Compound & Space group & Method & Result \\
\hline
orthorhombic Ti-Mo-Sn compound Ti3MoSn2 & Cmmm & r2SCAN meta-GGA & cell volume V (Z = 2) 213.0 Å³ \\
La2YLuO6 & P3m1 & DFT (PBE) & volume of the unit cell (10 atoms) 150.6 Å³; volume per atom 15.06 Å³ \\
ullmannite-type IrBiS & - & r2SCAN+rVV10 & cell volume (Z = 4) 233.9 Å³ \\
spinel mercury chromium sulfide & - & HSEsol & cell volume V 1055 Å³; number of formula units Z 8; volume per atom 18.84 Å³ \\